Computed values

formula, symmetry, case, method, remark, net magnetization [μB/atom]
Np₃Te₄, No. 220, -, r2SCAN+rVV10, -, 1.86
YPS, No. 62, -, r2SCAN+rVV10, -, 0.00
CaLaAlO₄, No. 107, -, HSE06, -, 0.00
CsUTeO6, Imma, -, r2SCAN, -, 0.00
FeRhF₆, No. 148, -, HSE06, -, 0.62
PdAg, No. 221, -, r2SCAN, -, 0.00
MnRh₃Sb₄, No. 26, -, r2SCAN+rVV10, the magnetic order is undecided, 0.47
Mo2Mn3Fe, P63/mmc, -, r2SCAN, -, 0.12
triplite (Mn₂(PO₄)F), -, -, r2SCAN+U, -, 0.00
MnFe, No. 74, -, r2SCAN, -, 0.00
Cs₂ZnCoO₄, No. 70, -, r2SCAN+U, -, 0.00
ZrSnGe2, C2/m, -, r2SCAN, -, 0.00
SnS₃, No. 11, -, r2SCAN+rVV10, -, 0.00
CdIn₄P₄Se, No. 160, -, HSE06, -, 0.00
CmPt₂, No. 227, "uniaxial strain ∥ [111]: +1%, transverse dimensions constant", PBEsol, -, 2.32
La₃Ge₂, No. 148, -, PBEsol, -, 0.00
NaNiO₂, No. 13, -, PBEsol, -, 0.00
Sc2Ti2SbAs, I4mm, -, r2SCAN, -, 0.00
LiMn2(PO4)2·2H2O, P1, -, r2SCAN+U, -, 0.00
Gd₃Sc₂S₇, No. 8, -, r2SCAN, -, 0.58
NaCrSe₂, No. 160, "(11-20)-oriented surface, film thickness 9.3 Å", rMS-RPBEl, -, 0.75
ScZrOsIr, No. 216, -, r2SCAN, -, 0.00
Ti₃Pt₅, No. 10, -, r2SCAN, -, 0.00
Bi₂VTe₅, No. 164, -, r2SCAN+rVV10, the magnetic order is undecided, 0.38